formula, space group, functional, result
Fe3NiZr8, P422, MACE-MPA-0 (machine-learned potential), unit cell volume 223.6 Å³; number of atoms in the cell 12; volume per atom 18.63 Å³
Cd2SSe, R3m, DFT-LDA, unit cell volume (hexagonal axes) 307.8 Å³; number of formula units Z 3
ordered Hg0.25Cd0.75Te, P-4m2, r²SCAN+rVV10, volume of the unit cell (8 atoms) 277.0 Å³
BiS3Sc, P2_1/m, PET-OMat-S (machine-learned potential), volume of the conventional unit cell (10 atoms) 260.1 Å³
Al3Ga2Mg3Pd, P-62m, DFT (PBEsol), conventional cell volume (Z = 1) 158.9 Å³; volume per atom 17.65 Å³
C12H10Cl2N2, P-1, r²SCAN+rVV10, unit cell volume (Z = 2) 514.3 Å³; volume per atom 9.890 Å³
aluminum antimonide, F-43m, DFT (PBE), cell volume V (Z = 4) 242.0 Å³; volume per atom 30.25 Å³
O2SnSr, R3m, DFT (r2SCAN), "volume of the unit cell (hexagonal axes, Z = 3) 224.1 Å³; volume per atom 18.67 Å³"
AgAuCs6S2, P-6m2, TM, conventional cell volume 494.7 Å³; number of atoms in the cell 10
CaNbO4, P-1, DFT (r2SCAN), unit-cell volume (12 atoms) 169.3 Å³
Hg3SeTe2, P-3m1, optB88-vdW, unit cell volume (Z = 1) 164.6 Å³
Ir3MgZr2, P4/mmm, BEEF-vdW, unit cell volume (6 atoms) 104.4 Å³